Computed values

formula, space group, method, result
SrIrNiB2 (strontium iridium nickel boride), No. 119, MACE-MPA-0 (machine-learned potential), elastic constant C44 28.02 GPa; Poisson's ratio (Voigt–Reuss–Hill average) 0.276; longitudinal sound speed in the polycrystalline material 4.380 km/s; transverse acoustic velocity vT in polycrystalline form 2.435 km/s; Debye temperature from elastic constants 323.8 K
intermetallic Ca4Ag2ZnGa, No. 166, MACE-MPA-0 (machine-learned potential), elastic constant C44 16.55 GPa; Poisson's ratio (Voigt–Reuss–Hill average) 0.258; longitudinal sound speed in the polycrystalline material 3.721 km/s; transverse acoustic velocity vT in polycrystalline form 2.124 km/s; Debye temperature from elastic constants 238.8 K
intermetallic PtCo2CuAl4, No. 166, PET-OMat-S (machine-learned potential), elastic constant C44 47.54 GPa; Poisson's ratio (Voigt–Reuss–Hill average) 0.335; longitudinal sound speed in the polycrystalline material 5.449 km/s; transverse acoustic velocity vT in polycrystalline form 2.712 km/s; Debye temperature from elastic constants 387.4 K
In5GaP6, P3m1, PET-OMat-S (machine-learned potential), "elastic constant C44 28.18 GPa; Poisson's ratio (Voigt–Reuss–Hill average) 0.269; hardness (Vickers, empirical estimate) 4.946 GPa; longitudinal sound speed in the polycrystalline material 4.798 km/s; transverse acoustic velocity vT in polycrystalline form 2.699 km/s; Debye temperature from elastic constants 303.6 K"
intermetallic Ti4IrNi3, No. 166, PET-OMat-S (machine-learned potential), elastic constant C44 17.64 GPa; Poisson's ratio (Voigt–Reuss–Hill average) 0.419; longitudinal sound speed in the polycrystalline material 4.992 km/s; transverse acoustic velocity vT in polycrystalline form 1.861 km/s; Debye temperature from elastic constants 261.3 K
intermetallic Mo2RhCu, No. 123, PET-OMAD-S (machine-learned potential), elastic constant C44 131.5 GPa; Poisson's ratio (Voigt–Reuss–Hill average) 0.343; longitudinal sound speed in the polycrystalline material 5.703 km/s; transverse acoustic velocity vT in polycrystalline form 2.788 km/s; Debye temperature from elastic constants 388.6 K
Zr4CoAg, P4/mmm, PET-OMat-S (machine-learned potential), elastic constant C44 39.44 GPa; Poisson's ratio (Voigt–Reuss–Hill average) 0.337; longitudinal sound speed in the polycrystalline material 4.516 km/s; transverse acoustic velocity vT in polycrystalline form 2.240 km/s; Debye temperature from elastic constants 276.1 K
Li2ThAs2 (lithium thorium arsenide), No. 164, PET-OMat-S (machine-learned potential), elastic constant C44 30.25 GPa; Poisson's ratio (Voigt–Reuss–Hill average) 0.223; longitudinal sound speed in the polycrystalline material 4.096 km/s; transverse acoustic velocity vT in polycrystalline form 2.445 km/s; Debye temperature from elastic constants 285.7 K
intermetallic Cu5Zn2Ga, No. 139, MACE-MPA-0 (machine-learned potential), elastic constant C44 70.96 GPa; Poisson's ratio (Voigt–Reuss–Hill average) 0.353; longitudinal sound speed in the polycrystalline material 4.446 km/s; transverse acoustic velocity vT in polycrystalline form 2.118 km/s; Debye temperature from elastic constants 302.8 K
intermetallic TiPd2Zn, No. 139, MACE-MPA-0 (machine-learned potential), elastic constant C44 75.25 GPa; highest Gamma-point phonon wavenumber of the calculated cell 217.1 cm⁻¹; Poisson's ratio (Voigt–Reuss–Hill average) 0.334